Calculated properties

SrMg5 (space group P6/mmm); r2SCAN+SOC; cell volume V (Z = 1) 167.1 Å³; volume per atom 27.85 Å³
Fe8Pt (space group I4/mmm); DFT-r2SCAN; cell volume V 220.3 Å³; number of formula units Z 2
RhCuAl4 (space group P4/mmm); DFT-r2SCAN; cell volume V 98.55 Å³; number of atoms in the cell 6
rock-salt zirconium carbide (space group Fm-3m); DFT-r2SCAN; cell volume V (8 atoms) 104.6 Å³
RbHgGeF7 (space group Cmcm); DFT-r2SCAN; cell volume V 681.2 Å³; number of formula units Z 4
Ga4SeS3 (space group P3m1); PET-OMat-S+D3(BJ) (machine-learned potential); cell volume V 177.9 Å³; number of formula units Z 1; volume per atom 22.23 Å³
SrPdIn (space group P-6m2); DFT-r2SCAN; cell volume V (3 atoms) 82.35 Å³
alpha-alumina (space group R-3c); DFT-r2SCAN; cell volume V (hexagonal axes) 255.0 Å³; number of formula units Z 6; volume per atom 8.500 Å³
LaZn2Al2 (space group P4/mmm); DFT-PBEsol; cell volume V (Z = 1) 96.67 Å³
Zr2Ru (space group P-3m1); DFT-HSE06; cell volume V (Z = 2) 111.6 Å³; volume per atom 18.60 Å³
Mg4P2O (space group I4/mmm); MACE-MPA-0 (machine-learned potential); cell volume V (14 atoms) 217.9 Å³
InGa2Al3P6 (space group Pm); DFT-r2SCAN; cell volume V (Z = 1) 255.0 Å³
Ni6CuAgAl8 (space group Cmmm); DFT-PBEsol; cell volume V (32 atoms) 395.8 Å³
Hf4ZrMo (space group C2/m); DFT-r2SCAN; cell volume V 255.6 Å³; number of atoms in the cell 12; volume per atom 21.30 Å³
Mn2Fe5Ni (space group Imm2); MEAM (force field); cell volume V 189.5 Å³; number of atoms in the cell 16; volume per atom 11.85 Å³
ilmenite potassium metaantimonate; PET-OMAD-S (machine-learned potential); cell volume V (hexagonal axes, Z = 6) 464.2 Å³; volume per atom 15.47 Å³